First-principles data

LiHCO$_2$·H$_2$O (Amm2), wavelength: 532 | at 532 nm, r²SCAN carried to HSE06's gap by Miller's rule | largest phase-matchable effective SHG coefficient at 532 nm 0.19 pm/V | phase-matched second-harmonic figure of merit d_eff²/n³ at a fundamental wavelength of 532 nm 0.011 pm²/V² | powder SHG coefficient at 532 nm 0.21 pm/V | largest second-harmonic d coefficient for all-parallel polarisations at a fundamental wavelength of 532 nm 0.48 pm/V